{"compound": "NiGa", "space_group": "Pm-3m", "system": "on the lattice of RuGa", "method": "r2SCAN meta-GGA", "vt (polycrystal) [km/s]": 1.867, "θD from elastic constants [K]": 263.1}
{"compound": "ordered Na0.5Li0.5NbO3", "space_group": "Pc, no. 7", "method": "r2SCAN meta-GGA", "formation energy per atom [eV per atom]": -2.75}
{"compound": "CsSiON", "space_group": "Pca2_1, no. 29", "method": "r2SCAN meta-GGA", "K0 [GPa]": 34}
{"compound": "La2MgTl", "space_group": "Fm-3m, no. 225", "method": "DFT (PBEsol)", "D_calc [g cm⁻³]": 7.05, "DOS(EF) [per eV per atom]": 1.08}